DFT results

rubidium silver strontium chloride Rb2AgSrCl5 (Cmc2_1)
functional: r2SCAN+rVV10 shifted to the HSE06 gap
direct absorption edge (α = 1 μm⁻¹): 4.69 eV
calculated E_onset − E_g: 0.09 eV
direct absorption edge (α = 10 μm⁻¹): 6.84 eV
α at 589 nm (direct transitions only): 0.00 per μm
photovoltaic efficiency limit of a 0.5 μm film from direct optical transitions: 0.0 %

Tm2O2S (P-3m1)
functional: r2SCAN
mean onsite force constant of the thulium atoms: 233 N/m
mean onsite force constant of the oxygen atoms: 190 N/m
mean onsite force constant of the sulfur atoms: 127 N/m

W-Rh compound WRh7 (Fm-3m)
functional: r2SCAN
modulus of rigidity: 171 GPa
elastic modulus: 431 GPa
Poisson's ratio: 0.26
ρ: 13.5 g/cm3
bulk modulus: 296 GPa
universal anisotropy index A^U: 0.28

francium zinc nickel fluoride FrZnNiF6 (Imma)
functional: r2SCAN+U
average volume of francium atoms by Bader partitioning: 39.1 Å3
average volume of zinc atoms by Bader partitioning: 8.3 Å3
average volume of nickel atoms by Bader partitioning: 7.1 Å3
average volume of fluorine atoms by Bader partitioning: 13.5 Å3

AgZnNi2F8 (C2/m), at 600 K
functional: r2SCAN+U
frequency at which the normalised accumulated lattice thermal conductivity reaches 50%: 73 cm-1
frequency at which the normalised accumulated lattice thermal conductivity reaches 90%: 211 cm-1

Au-In compound Au9In4 (P-43m)
functional: r2SCAN
density of electronic states g(E) within roughly 0.4 eV on either side of the Fermi level: 0.206 states/eV per atom

La6Ag2Au (P-3m1)
functional: r2SCAN
interband contribution to ε_2 at 0.5 eV: 106
interband contribution to ε_2 at 0.75 eV: 49
interband contribution to ε_2 at 1 eV: 36
interband contribution to ε_2 at 1.25 eV: 28
interband contribution to ε_2 at 1.5 eV: 29
interband contribution to ε_2 at 2 eV: 18

Ca2LaZn2In2 (R-3m)
functional: r2SCAN
modulus of rigidity: 29.9 GPa
elastic modulus: 70.5 GPa
Poisson's ratio: 0.18
ρ: 5.00 g/cm3
bulk modulus: 32.1 GPa
universal anisotropy index A^U: 1.1

gahnite (ZnAl2O4)
functional: HSE06+BSE
reflectance (589 nm): 8.252 %
index of refraction at 589 nm: 1.806
measured: refractive index = 1.782 (spinel, at 589 nm)

LaMnSbO (P4/nmm), calculated at 600 K
functional: r2SCAN
intragrain lattice thermal conductivity along a for a grain size of 100 nm: 2.8 W m⁻¹ K⁻¹
lattice thermal conductivity along the b axis within a single 100 nm grain: 2.8 W m⁻¹ K⁻¹
lattice thermal conductivity along the c axis within a single 100 nm grain: 1.1 W m⁻¹ K⁻¹

sinoite (Si2ON2), N_{O}
functional: r2SCAN with HSE06 band edges
emission bandwidth at 300 K for electron capture by a center of charge 0: 0.76 eV

potassium protactinium chloride KPaCl6 (C2/m)
functional: r2SCAN+rVV10
number of electrons in occupied 3p states per K atom: 6.0
occupied K 3p band center relative to the valence band maximum: -11.59 eV
number of electrons in occupied 6d states per Pa atom: 2.5
number of electrons in occupied 5f states per Pa atom: 1.6
occupied Pa 5f band center relative to the valence band maximum: -1.11 eV
number of electrons in occupied 3p states per Cl atom: 5.3

Ca-Y-Pt-In compound CaYPt4In2 (P-6m2), (11-20) facet, 11.3 Å thick film
functional: r2SCAN
calculated bandgap: 0.00 eV

AgGeTaO5 (C2/c)
functional: r2SCAN
electron effective mass m*: 0.56 m₀

Ga3B2Bi5 (I-4m2)
functional: HSE06
calculated bandgap: 0.00 eV

lithium iron gallium oxide Li2FeGaO4 (P2/m)
functional: r2SCAN+U
critical temperature for antiferromagnetic order: 38 K
mean-field transition temperature T_MF: 79 K
Θ_CW: 16 K
total magnon bandwidth W_mag: 16 meV
spin-wave velocity along the fastest direction: 2.4 km s⁻¹
minimum spin-wave velocity: 0.36 km s⁻¹